1. Im-3m Ta(110) on P42/nmc ZrO2(101), fit 2: r2SCAN+rVV10 (remark: this method failed a lab check: work of separation) ideal work of separation (W_sep) 2.42 J/m2
2. delafossite PtCoO2(0001) deposited on monoclinic Sc2Si2O7(110): r2SCAN+rVV10 (remark: this method failed a lab check: work of separation) ideal work of separation (W_sep) 2.32 J/m2
3. cubic InP(111)B deposited on hexagonal WS2(0001): r2SCAN+rVV10 ideal work of separation (W_sep) 0.313 J/m2, shortest distance across the interface 2.88 Å, interface dipole Δ 0.294 eV
4. cubic AlAs(110) deposited on anti-Ruddlesden–Popper Ca4Bi2O(001): r2SCAN+rVV10 ideal work of separation (W_sep) 0.43 J/m2, shortest distance across the interface 2.89 Å, interface dipole Δ 0.82 eV
5. monoclinic MoO2(010) deposited on L12 ScRh3(111): r2SCAN+rVV10 ideal work of separation (W_sep) 3.03 J/m2, shortest distance across the interface 2.08 Å, Φ(film) − Φ(substrate) 1.84 eV
6. MoSi2-type TaNi2(110) deposited on bcc W(111): r2SCAN+rVV10 ideal work of separation (W_sep) 5.59 J/m2, shortest distance across the interface 2.30 Å, Φ(film) − Φ(substrate) 0.637 eV
7. P21/c La2SiO5(010) on P42/mnm SnO2(100): r2SCAN+rVV10 ideal work of separation (W_sep) 0.75 J/m2, shortest distance across the interface 2.06 Å, interface dipole Δ -1.02 eV
8. Fm-3m NiSi2(111) on Pbcn V2C(010): r2SCAN+rVV10 ideal work of separation (W_sep) 3.90 J/m2, shortest distance across the interface 1.86 Å, Φ(film) − Φ(substrate) 1.10 eV
9. hexagonal Re(10-10) deposited on δ-NbN(100): r2SCAN+rVV10 ideal work of separation (W_sep) 3.32 J/m2, shortest distance across the interface 2.12 Å, Φ(film) − Φ(substrate) 1.69 eV
10. Pm-3m MgAg(111) on Pca21 CoAsS(010): r2SCAN+rVV10 (remark: this method failed a lab check: work of separation) ideal work of separation (W_sep) 1.38 J/m2
11. cubic GaAs(100) deposited on monoclinic Al2O3(100): r2SCAN+rVV10 ideal work of separation (W_sep) 0.51 J/m2, shortest distance across the interface 2.12 Å, interface dipole Δ 0.99 eV
12. Fd-3m LaPt2(100) on Pm-3m LuMg(100): r2SCAN+rVV10 ideal work of separation (W_sep) 3.46 J/m2, shortest distance across the interface 2.51 Å, Φ(film) − Φ(substrate) 0.783 eV